Simulation summary

SrAg4Br8 [#166]
functional: DFT-HSE06
theoretical band gap: 0.00 eV

FeO (iron(II) oxide) [#139], on the lattice of FeN
functional: LDA+U
net moment: 0.00 μB/atom

BaCaPdAl [R3m]
functional: r2SCAN+rVV10
interband ε2 (3 eV): 3.1
interband ε2 (5 eV): 3.0

La2Ge2Si [C2/m]
functional: DFT-r2SCAN
elastic constant (C44): 53.4 GPa
elastic constant (C55): 30.6 GPa
elastic constant (C66): 28.2 GPa
elastic constant (C15): -11.4 GPa
elastic constant (C25): 2.2 GPa
elastic constant (C35): -5.3 GPa

V8Ta [#139], -0.75% biaxial strain in the (001) plane
functional: MACE-MPA-0 (machine-learned potential)
volume: 13.8 Å³/atom

Ca7Zn4Ge6 [Cmmm]
functional: DFT-r2SCAN
energy of formation: -0.62 eV/atom

Ba2ScPaS6 [#14]
functional: r2SCAN+rVV10 shifted to the HSE06 gap
refractive index at 589 nm (at 15° from c): 2.66
refractive index at 589 nm (along b): 2.66
refractive index at 589 nm (at 50° from a): 2.67

La3ZnN [#221]
functional: r2SCAN+rVV10
mean Bader basin volume (La): 26.1 Å³
mean Bader basin volume (Zn): 36.7 Å³
mean Bader basin volume (N): 14.4 Å³